Simulation summary

With BEEF-vdW, we obtain for HNaSe [P4/nmm, No. 129] (remark: doubtful: it relaxed to a cell whose proportions differ from the given one's by over 8%) a volume of the conventional unit cell of 153.3 Å³, a number of formula units Z of 2 and a volume per atom of 25.56 Å³.
Calculations on KO6YZr2 [P4/mmm, No. 123] with r²SCAN yield a volume of the conventional unit cell of 137.5 Å³, a number of atoms in the cell of 10 and a volume per atom of 13.75 Å³.
With r²SCAN, we obtain for AsFeTi [Pnma, No. 62] a volume of the conventional unit cell of 169.6 Å³, a number of atoms in the cell of 12 and a volume per atom of 14.13 Å³.
With r²SCAN, we obtain for β-O3Te a volume of the conventional unit cell (hexagonal axes, Z = 6) of 277.0 Å³.
With GGA-PBE, we obtain for AuGeY [P63/mmc, No. 194] a volume of the conventional unit cell (Z = 2) of 129.8 Å³ and a volume per atom of 21.63 Å³.
Calculations on MgIr3P2 [C2/m] with r²SCAN yield a volume of the conventional unit cell of 544.0 Å³ and a number of atoms in the cell of 36.
Calculations on double perovskite Ba2CdO6W [Fm-3m, No. 225] with GGA-PBEsol yield a volume of the conventional unit cell (Z = 4) of 578.9 Å³.
Calculations on ordered Ge0.75Si0.25 [P3m1, No. 156] with GGA-PBEsol yield a volume of the conventional unit cell of 87.81 Å³ and a number of atoms in the cell of 4.
Calculations on As3BIn2 [Imm2, No. 44] with r²SCAN yield a volume of the conventional unit cell of 273.5 Å³, a number of formula units Z of 2 and a volume per atom of 22.79 Å³.
With r2SCANh, we obtain for Na2Ba7Si2S7 [P21/m] a volume of the conventional unit cell (Z = 4) of 2305 Å³.
With r²SCAN, we obtain for Mn2Si2Tb [I4/mmm, No. 139] (remark: not the ground state; doubtful: the cell isn't fully relaxed) a volume of the conventional unit cell (Z = 2) of 157.1 Å³.
With GGA-PBE, we obtain for AlYSc2O6 [P4/mmm] a volume of the conventional unit cell of 130.8 Å³ and a number of formula units Z of 1.
Calculations on PdPt2Ti3 [Cmmm, No. 65] with r²SCAN yield a volume of the conventional unit cell (12 atoms) of 184.7 Å³.
With r²SCAN, we obtain for BaGa2Pt [R-3m, No. 166] a volume of the conventional unit cell (hexagonal axes, 12 atoms) of 289.7 Å³.
With GGA-PBEsol, we obtain for MgZnS2 [Pm] a volume of the conventional unit cell of 83.37 Å³ and a number of atoms in the cell of 4.
Calculations on BaFNaSe [P4/nmm, No. 129] with HSE yield a volume of the conventional unit cell (Z = 2) of 194.7 Å³.
With r²SCAN, we obtain for Ca3MgAg4 [P4/mmm] a volume of the conventional unit cell (8 atoms) of 186.8 Å³.
With GGA-PBEsol, we obtain for Ag2BaPSbSr [Imm2, No. 44] a volume of the conventional unit cell of 636.6 Å³ and a number of formula units Z of 4.
Calculations on In2SSe2 [Imm2] with PET-MAD-S 1.6+D3(BJ) (machine-learned potential) yield a volume of the conventional unit cell (Z = 2) of 279.5 Å³ and a volume per atom of 27.95 Å³.
Calculations on KCuTe [P63/mmc] with r2SCAN+rVV10 yield a volume of the conventional unit cell (6 atoms) of 167.6 Å³.
With PET-MAD-S 1.6 (machine-learned potential), we obtain for FNa2 [P-3m1, No. 164] a volume of the conventional unit cell of 59.41 Å³ and a number of atoms in the cell of 3.
With PET-OMAD-S (machine-learned potential), we obtain for MgPb4Se3Te2 [R3m, No. 160] a volume of the conventional unit cell (hexagonal axes, Z = 3) of 859.8 Å³.
With r²SCAN, we obtain for GaPd6Sb [P4/mmm, No. 123] a volume of the conventional unit cell of 123.3 Å³ and a number of atoms in the cell of 8.
Calculations on Zr4Co7Ge6 [Im-3m] with GGA-PBEsol yield a volume of the conventional unit cell of 471.0 Å³ and a number of atoms in the cell of 34.